Simulation summary

According to r2SCAN+rVV10, harmonic, diphosphorus pentoxide (space group Pnma) has a lowest optical phonon frequency ω_opt(Γ) in r2SCAN (< 0 if imaginary) of 27 cm^-1, a r2SCAN wavenumber of the highest optical mode at Γ excluding the non-analytical term of 1429 cm^-1, a r2SCAN frequency of the softest cell-doubling mode (imaginary shown as negative) of 22 cm^-1 and a maximum phonon frequency (r2SCAN) of 1429 cm^-1. According to r2SCAN+rVV10, harmonic, NdCoSi (space group P4/nmm) has a lowest optical phonon frequency ω_opt(Γ) in r2SCAN (< 0 if imaginary) of 106 cm^-1, a r2SCAN wavenumber of the highest optical mode at Γ excluding the non-analytical term of 390 cm^-1, a r2SCAN frequency of the softest cell-doubling mode (imaginary shown as negative) of 40 cm^-1, a r²SCAN minimum phonon frequency (negative if imaginary, otherwise set to 0) of 0 cm^-1, a maximum phonon frequency (r2SCAN) of 413 cm^-1 and a mean phonon wavenumber at the r²SCAN level of 229 cm^-1. According to r2SCAN, harmonic, Ho3Fe4Ge4 (space group Immm) has a lowest optical phonon frequency ω_opt(Γ) in r2SCAN (< 0 if imaginary) of 20 cm^-1, a r2SCAN wavenumber of the highest optical mode at Γ excluding the non-analytical term of 276 cm^-1, a r2SCAN frequency of the softest cell-doubling mode (imaginary shown as negative) of -40 cm^-1, a r²SCAN minimum phonon frequency (negative if imaginary, otherwise set to 0) of -40 cm^-1 and a maximum phonon frequency (r2SCAN) of 292 cm^-1. At the r2SCAN, harmonic level, rock-salt scandium monosulfide shows a lowest optical phonon frequency ω_opt(Γ) in r2SCAN (< 0 if imaginary) of 315 cm^-1, a r2SCAN wavenumber of the highest optical mode at Γ excluding the non-analytical term of 315 cm^-1, a r2SCAN frequency of the softest cell-doubling mode (imaginary shown as negative) of 64 cm^-1, a r²SCAN minimum phonon frequency (negative if imaginary, otherwise set to 0) of 0 cm^-1, a maximum phonon frequency (r2SCAN) of 332 cm^-1 and a mean phonon wavenumber at the r²SCAN level of 222 cm^-1. According to r2SCAN, harmonic, Mo₃N₈W (space group P6̄m2) has a lowest optical phonon frequency ω_opt(Γ) in r2SCAN (< 0 if imaginary) of 95 cm^-1, a r2SCAN wavenumber of the highest optical mode at Γ excluding the non-analytical term of 1125 cm^-1, a r2SCAN frequency of the softest cell-doubling mode (imaginary shown as negative) of 50 cm^-1, a r²SCAN minimum phonon frequency (negative if imaginary, otherwise set to 0) of 0 cm^-1, a maximum phonon frequency (r2SCAN) of 1125 cm^-1 and a mean phonon wavenumber at the r²SCAN level of 545 cm^-1.